First-principles data

- rhombohedral Mo6SbS8 (space group R-3, rhombohedral), (10-11)-oriented surface, S-terminated, with MoS beneath: r²SCAN work function 5.2 eV
- tetragonal Ag2CuSnSe4 (space group I-4, tetragonal), (001)-oriented surface, terminated by a half layer of Se, with AgSn beneath: r2SCAN+rVV10 work function 5.8 eV
- hexagonal TiTaGaC (space group P63mc, hexagonal), (10-11)-oriented surface, Ga-terminated, with Ta and C beneath: r²SCAN work function 4.2 eV
- Mn2CoB2 (space group Cmmm), (131) surface: r²SCAN work function 4.2 eV
- tetragonal CaPd4Sb2 (space group P42/mnm, tetragonal), (211)-oriented surface: r²SCAN work function 4.4 eV
- tetragonal Hf2Ge (space group I4/mcm, tetragonal), (101)-oriented surface, slab thickness = 4.1 Å: HSE06 work function 3.7 eV